Simulation summary

At the DFT-PBE level, Fe<sub>3</sub>Co<sub>3</sub>Ni<sub>4</sub> in P4mm shows a unit cell volume of 111.5 Å³ and a number of atoms in the cell of 10.

According to DFT (LDA), B<sub>3</sub>AlN<sub>4</sub> in Amm2 has a conventional cell volume of 109.3 Å³ and a number of formula units Z of 2.

At the DFT-PBEsol level, YZrAg<sub>4</sub> in Cmmm shows a unit-cell volume of 232.3 Å³ and a number of formula units Z of 2.

At the r²SCAN+rVV10 level, C<sub>12</sub>N<sub>2</sub>F<sub>10</sub> in C2/c shows a volume of the unit cell of 1063 Å³ and a number of atoms in the cell of 96.

At the TM level, TaPd<sub>2</sub> in Immm shows a unit-cell volume of 92.45 Å³ and a number of formula units Z of 2.

At the DFT-r2SCAN level, In<sub>2</sub>O<sub>3</sub> (indium oxide) in Pbcn shows a unit cell volume of 246.8 Å³ and a number of atoms in the cell of 20.

According to DFT-r2SCAN, VMnIrNi in Pmmm (remark: doubtful) has a unit cell volume of 51.09 Å³, a number of formula units Z of 1 and a volume per atom of 12.77 Å³.

At the r²SCAN+rVV10 level, (BrF<sub>4</sub>)(AsF<sub>6</sub>) in P-1 shows a volume of the unit cell of 353.0 Å³ and a number of atoms in the cell of 24.

According to DFT-r2SCAN, Ca<sub>2</sub>LaRhO<sub>6</sub> in P2<sub>1</sub>/c has a unit cell volume (Z = 2) of 271.4 Å³ and a volume per atom of 13.57 Å³.

At the SevenNet-0 (machine-learned potential) level, KTl2TaO4 in Cm shows a volume of the conventional unit cell of 355.6 Å³ and a number of atoms in the cell of 16.

At the DFT-r2SCAN level, LaRh<sub>2</sub>Si<sub>2</sub>P in I4/mmm shows a cell volume V (Z = 2) of 230.1 Å³.

According to PET-OMat-S (machine-learned potential), ordered Ge<sub>1.5</sub>Sn<sub>1.5</sub>N<sub>4</sub> in C2 has a cell volume V of 377.6 Å³ and a number of atoms in the cell of 28.

At the DFT-r2SCAN level, ScCrAl5 in P4/mmm shows a volume of the unit cell (7 atoms) of 121.7 Å³ and a volume per atom of 17.38 Å³.

At the DFT-r2SCAN level, Nb2Pd5Pt5 in C2/m shows a cell volume V (Z = 2) of 368.6 Å³.

According to r²SCAN+rVV10, Li<sub>2</sub>CaPaF<sub>8</sub> in I-4 has a unit cell volume of 297.4 Å³ and a number of formula units Z of 2.

According to PET-OMat-S (machine-learned potential), ordered In<sub>0.5</sub>Ga<sub>0.5</sub>Se in P4<sub>2</sub>/m has a unit cell volume (8 atoms) of 313.2 Å³.

At the DFT-HSE06 level, Hg2Mg5S4Se3 in R3m shows a unit cell volume (hexagonal axes, 42 atoms) of 1055 Å³.

At the HISS level, VTi<sub>3</sub>C<sub>4</sub> in Cmmm shows a conventional cell volume of 151.9 Å³ and a number of formula units Z of 2.

At the DFT-PBEsol level, In5AlP4As2 in P3m1 shows a unit cell volume of 304.2 Å³ and a number of atoms in the cell of 12.

According to r²SCAN+rVV10, YRuGaSb<sub>3</sub> in Cmce has a cell volume of 1100 Å³, a number of atoms in the cell of 48 and a volume per atom of 22.91 Å³.

According to DFT-PBEsol, Hf3In in Fmmm has a unit cell volume of 337.7 Å³, a number of formula units Z of 4 and a volume per atom of 21.11 Å³.

According to PET-OMAD-S (machine-learned potential), YScAl2As4 in R-3m has a unit-cell volume (hexagonal axes, Z = 6) of 957.2 Å³ and a volume per atom of 19.94 Å³.

At the PET-MAD-S 1.6 (machine-learned potential) level, Pb<sub>2</sub>CdSnSe<sub>4</sub> in Cmmm shows a volume of the unit cell of 439.6 Å³ and a number of atoms in the cell of 16.

According to r²SCAN+rVV10, Na<sub>2</sub>AgMgBr<sub>5</sub> in Cmc2<sub>1</sub> has a unit cell volume (36 atoms) of 953.6 Å³.

According to r²SCAN-L, MgAg<sub>5</sub>Al<sub>4</sub> in P4/mmm has a conventional cell volume (10 atoms) of 170.3 Å³.

According to DFT-r2SCAN, CaIn<sub>10</sub>O<sub>16</sub> in R3m has a unit-cell volume (hexagonal axes, 81 atoms) of 1139 Å³.

At the DFT-r2SCAN level, CaYCuAs<sub>2</sub> in P6<sub>3</sub>mc shows a cell volume V (10 atoms) of 219.2 Å³.

According to DFT-r2SCAN, Hf<sub>3</sub>MnIr<sub>2</sub> in P-3m1 has a unit cell volume of 101.0 Å³, a number of formula units Z of 1 and a volume per atom of 16.83 Å³.

At the DFT-PBEsol level, AlBAs<sub>2</sub> in P-4m2 shows a unit cell volume of 143.8 Å³, a number of formula units Z of 2 and a volume per atom of 17.97 Å³.

At the PET-OMAD-S (machine-learned potential) level, Mg<sub>2</sub>PdZn in P4/mmm shows a unit cell volume (4 atoms) of 65.04 Å³.

According to rigid-ion Morse (force field), Li<sub>8</sub>ZrO<sub>6</sub> in R-3 has a volume of the unit cell (hexagonal axes, Z = 3) of 411.4 Å³ and a volume per atom of 9.142 Å³.

At the DFT-PBEsol level, LaRh2B2C in I4/mmm shows a unit cell volume of 152.4 Å³ and a number of formula units Z of 2.